TiZn$_{4}$Zr in Pmmm
functional: SevenNet-l3i5 (machine-learned potential)
volume of the conventional unit cell: 98.21 Å³
number of formula units Z: 1

BiTeU in I4/mmm
functional: r2SCAN+rVV10
unit cell volume (12 atoms): 367.3 Å³

In$_{4}$S$_{7}$SeZn$_{2}$ in Pm
functional: rev-vdW-DF2
cell volume: 329.8 Å³
number of formula units Z: 1

MnPt$_{5}$ in P4/mmm
functional: r2SCAN
cell volume (Z = 2): 181.0 Å³